Q: What does the learned potential PET-MAD, at its own relaxed structure and not DFT's give for AgPd5Si3 (Amm2, No. 38)?
A: The equilibrium volume predicted by a machine-learned interatomic potential is 14.53 Å³/atom, the formation energy ΔEf with structures relaxed and evaluated by a machine-learned interatomic potential is -0.554 eV/atom and the MLIP energy above competing phases (MLIP-relaxed structures) is 21 meV/atom.

Task: estimate the the learned potential PET-MAD, at its own relaxed structure and not DFT's result for ZnBiLaO4 (P21/c, No. 14).
Answer: equilibrium volume predicted by a machine-learned interatomic potential 14.72 Å³/atom, formation energy ΔEf with structures relaxed and evaluated by a machine-learned interatomic potential -2.224 eV/atom and MLIP energy above competing phases (MLIP-relaxed structures) 69 meV/atom